First-principles data

1. SrW2Si2C in P4/mmm: rVV10 cell volume V 101.8 Å³, number of atoms in the cell 6
2. orthorhombic BGaN₂ in Aem2: r²SCAN+rVV10 cell volume V (Z = 4) 170.3 Å³
3. trigonal BiH₆Li in P312: DFT (r2SCAN) cell volume V (8 atoms) 86.01 Å³
4. tetragonal AlMoRh in I4mm: DFT (LDA) cell volume V 82.85 Å³, number of atoms in the cell 6
5. trigonal Ge₉Si₃Sn₄ in P3m1: DFT (PBEsol) cell volume V 399.6 Å³, number of formula units Z 1
6. tetragonal Cu₂MnS₄Ti in I-42m: DFT (r2SCAN) cell volume V (16 atoms) 308.0 Å³
7. rhombohedral BrCsHRb in R3m: AM05 cell volume V (hexagonal axes) 461.3 Å³, number of atoms in the cell 12, volume per atom 38.45 Å³
8. trigonal Cd₄O₈SiSn in P3m1: DFT (PBEsol) cell volume V (14 atoms) 195.5 Å³, volume per atom 13.96 Å³
9. monoclinic MgSe₆Zn₅ in Cm: r²SCAN+D3(BJ) cell volume V (Z = 2) 550.5 Å³
10. rhombohedral F₆HgNi in R-3: r²SCAN+U cell volume V (hexagonal axes) 301.9 Å³, number of formula units Z 3
11. C7H8P4Te in P21: rVV10 cell volume V 538.5 Å³, number of formula units Z 2
12. orthorhombic Cu₃Ni in Cmmm: DFT (r2SCAN) cell volume V 88.96 Å³, number of formula units Z 2
13. orthorhombic Al₃Mo₃NbTi in Pmm2: DFT (PBEsol) cell volume V 123.7 Å³, number of atoms in the cell 8
14. tetragonal SnZn₂Zr₂ in P4/m: DFT (r2SCAN) cell volume V 192.6 Å³, number of atoms in the cell 10
15. tetragonal CIn₄N₂O in I-42m: DFT (PBEsol) cell volume V (Z = 2) 252.8 Å³
16. triclinic H₄O₃P₂ in P1: r²SCAN+D4 cell volume V 107.7 Å³, number of formula units Z 1, volume per atom 11.97 Å³
17. hexagonal MoRu in P-6m2: PET-OMAD-S (machine-learned potential) cell volume V 28.57 Å³, number of formula units Z 1
18. orthorhombic lithium cyanide in Pmmn: DFT (r2SCAN) cell volume V (6 atoms) 71.34 Å³
19. GaAlSb2 in R3m: LAK cell volume V (hexagonal axes) 369.1 Å³, number of atoms in the cell 12
20. K2Na2AsCl in Pmn21: WC cell volume V 351.3 Å³, number of atoms in the cell 12
21. rhombohedral C₃Zn₄ in R-3m: PET-OMAD-S (machine-learned potential) cell volume V (hexagonal axes, Z = 3) 251.2 Å³
22. Pb4TeSe3 in Pm-3m: PET-MAD-S 1.6 (machine-learned potential) cell volume V 248.7 Å³, number of atoms in the cell 8
23. triclinic CaCuO₈W₂ in P-1: r²SCAN+U cell volume V (Z = 1) 151.1 Å³, volume per atom 12.59 Å³
24. VAu3 in R-3m: HSEsol cell volume V (hexagonal axes) 202.5 Å³, number of atoms in the cell 12
25. rhombohedral perovskite lanthanum aluminate: DFT (PBEsol) cell volume V (hexagonal axes) 323.7 Å³, number of atoms in the cell 30
26. tetragonal Be₄ClMnN₄ in I-4: r²SCAN+rVV10 cell volume V (Z = 2) 180.6 Å³, volume per atom 9.030 Å³
27. cubic CuSc₂Zn in Fm-3m: r²SCAN+rVV10 cell volume V (16 atoms) 280.6 Å³
28. L10 GaMn in P4/mmm: optB88-vdW cell volume V 26.91 Å³, number of formula units Z 1
29. tetragonal O₆Ta₂Ti in P4₂/mnm: DFT (r2SCAN) cell volume V (18 atoms) 208.4 Å³
30. orthorhombic antimony trifluoride in Pnma: r²SCAN+D3 cell volume V 249.9 Å³, number of atoms in the cell 16
31. triclinic C₁₀H₇Sb₃ in P-1: r²SCAN+rVV10 cell volume V 599.1 Å³, number of atoms in the cell 40, volume per atom 14.98 Å³
32. rhombohedral I₆InNa₂Sc in R3: DFT (PBEsol) cell volume V (hexagonal axes, 30 atoms) 1141 Å³, volume per atom 38.03 Å³